DFT results

tetragonal BiAgRb2Cl6 (I4/m, no. 87)
functional: r²SCAN+rVV10
total spin moment: 0.00 μB per formula unit

Ti6Co3Al7 (Pmm2)
functional: GGA-PBE
remark: another spin order may be lower
total moment μ_tot: 0.76 μB per formula unit

orthorhombic BaSiO3 (P2_12_12_1, no. 19)
functional: GGA-PBE
total magnetic moment per formula unit: 0.00 μB

Ta2WRe (Fm-3m)
functional: r²SCAN
net magnetic moment: 0.00 μB per formula unit

tetragonal CuFeAg2As2O8 (P-4, no. 81)
functional: PBEsol+SOC
remark: another spin order may be lower
magnetic moment: 4.40 μB per formula unit

tetragonal Rh2SrSb2 (I4/mmm, no. 139)
functional: r²SCAN+rVV10
magnetic moment: 0.93 μB/formula unit

tetragonal AgPt3 (P4/mmm, no. 123)
functional: r²SCAN
magnetic moment: 0.00 μB per formula unit

triclinic As4TeSe5 (P-1, no. 2)
functional: r²SCAN+rVV10
magnetic moment: 0.00 μB per formula unit